Simulation summary

According to r2SCAN meta-GGA, Au2 Ni2 Pd5 (space group P1̄) has a formation energy relative to the convex hull of 51 meV per atom, an E_coh of 4.08 eV atom⁻¹, an electronic density of states at the Fermi level N(EF) of 0.65 per eV per atom, a bare Sommerfeld coefficient of 13.77 mJ/(mol K²), a density ρ of 13.04 g cm⁻³ and a SOC-corrected formation energy of -0.014 eV atom⁻¹.